1. AlV$_{3}$O$_{9}$ (space group C2/c), point defect Cl$_{O}$, 8f (0.17, 0.04, 0.85), growth conditions giving the lowest defect formation energy: r²SCAN with HSE06 band edges (remark: further charges may be stable) formation energy E$_{f}$ of the defect with charge +1 for a Fermi level at the top of the valence band -1.34 eV, formation energy E$_{f}$ of the defect with charge 0 for a Fermi level at the top of the valence band 1.30 eV
2. V3Ir5 (space group Amm2): PET-OMat-S (machine-learned potential) K$_{0}$ 281 GPa
3. YPt$_{2}$Ge (space group Cmcm): r²SCAN V/N 18.0 Å3/atom
4. CaNbSbO6 (space group P-31c): r²SCAN shifted to the HSE06 gap refractive index at 589 nm (E ⊥ c) 2.06, n (E ∥ c, λ = 589 nm) 1.91
5. Na$_{2}$CdPaSe$_{4}$ (space group P2/m): r²SCAN+rVV10 electron effective mass at 9° from the normal to the bc plane 14 m_0, electron mass parallel to the b-axis 29 m_0, electron effective mass in a direction tilted 9 degrees from the c axis 38 m_0
6. NiMoO$_{3}$ (space group R$\bar{3}$), -2% isotropic strain within the (0001) plane: r²SCAN (remark: without LO-TO splitting) highest optical phonon frequency at Γ 687 cm^-1
7. Ni$_{8}$Ga (space group I4/mmm): PET-OMat-S (machine-learned potential) (remark: without LO-TO splitting) highest optical phonon frequency at Γ 265 cm^-1
8. Mn2GeC (space group P63/mmc), double counting: fixed, bands: pbesol, kelvin: 600: PBEsol+DMFT at 600 K with a fixed double counting, paramagnetic calculated paramagnetic-phase band gap from dynamical mean-field theory 0.0 eV, m*/m$_{band}$ (DMFT) 3.63, γ per formula unit (DMFT) 73.5 mJ/(mol K²), largest long-lived local moment along one axis in paramagnetic DMFT 1.46 Bohr magnetons, largest equal-time local moment along one axis in DMFT 2.36 Bohr magnetons
9. (V$_{0.625}$Nb$_{0.375}$)$_{2}$O$_{5}$ (space group C2/c), random substitutional alloy: HSE calculated band gap 2.98 eV
10. MnNiIrAl (space group F$\bar{4}$3m): r²SCAN single-crystal elastic constant C11 270 GPa, single-crystal elastic constant C12 165 GPa, single-crystal elastic constant C44 134 GPa
11. AsS (space group Pbcn): HSE calculated direct band gap 1.21 eV, calculated energy gap including spin-orbit interaction 1.20 eV; vs lab value: AsS (realgar, P21/c): band gap 2.5 eV
12. SrCuGe (space group P-6m2): r²SCAN ρλ along the worst axis 37.9 ×10⁻¹⁶ Ω m²
13. VMn$_{2}$As (space group Fm$\bar{3}$m): r²SCAN V 3d orbital occupancy per atom 4.0, occupied V 3d band centre relative to E$_{F}$ -2.22 eV, Mn 3d orbital occupancy per atom 5.7, occupied Mn 3d band centre relative to E$_{F}$ -3.11 eV, As 4s orbital occupancy per atom 1.7, occupied As 4s band centre relative to E$_{F}$ -12.73 eV
14. CuMnGaSe$_{3}$ (space group Cm), temperature: 300 K: r²SCAN upper cut-off frequency enclosing 50% of the integrated spectral thermal conductivity κ(ω) 31 cm^-1, upper cut-off frequency enclosing 90% of the integrated spectral thermal conductivity κ(ω) 81 cm^-1
15. Zr$_{3}$Fe$_{20}$B$_{6}$ (space group Fm$\bar{3}$m): r²SCAN zirconium 4d density of states at the Fermi energy per eV per zirconium atom 0.54, iron 3d density of states at the Fermi energy per eV per iron atom 0.58, boron 2p density of states at the Fermi energy per eV per boron atom 0.16
16. RuPt$_{2}$ (space group I4/mmm): r²SCAN density of states within about 0.2 eV of the Fermi energy 0.929 states/eV per atom, avg. Fermi velocity v$_{F}$ 3.888 10⁵ m/s